r2SCAN gives tetragonal Sm2CdGe2 (samarium cadmium germanide) (P4/mbm) (remark: 4f moments left out) a total spin moment of 0.00 μB/formula unit.
rVV10 predicts that HfVS4 (P-3m1) (remark: another spin order may be lower) has a total spin moment of 1.01 μB/formula unit.
BLYP+U gives cubic Er-Mn-Ni compound ErMnNi4 (F-43m) a total spin moment of 8.26 μB/formula unit.
r2SCAN gives orthorhombic LuMgGaS4 (lutetium magnesium gallium sulfide) (Imma) a total spin moment of 0.00 μB/formula unit.